When GaSbTe3 [R3m] is calculated with PBE+D3, the net magnetic moment is 0.00 μB per formula unit.
When the silver cobalt manganese chloride Ag2CoMnCl6 [R3] is calculated with r²SCAN+U, the net magnetic moment is 2.0 μB/formula unit.
We ran r²SCAN on the calcium aluminum silicide Ca6AlSi2 [Pnma] and found that its net moment per formula unit is 0.00 μB.
We ran r²SCAN on the nickel aluminum oxide Ni3AlO6 [P-3m1] (remark: the magnetic order is undecided) and found that its total magnetic moment per formula unit is 2.48 μB.
We ran r²SCAN on Gd4O5F2 [R-3m] and found that its net moment is 0.00 μB per formula unit.
When KCr2F6 [Fm-3m] is calculated with r²SCAN, the magnetic moment per formula unit is 7.00 μB.
We ran r²SCAN on ZnAl2Se2S2 [Imma] and found that its net magnetic moment per formula unit is 0.00 μB.
When the thallium lutetium mercury telluride TlLuHgTe3 [Cmcm] is calculated with r²SCAN+rVV10, the total spin moment is 0.00 μB/formula unit.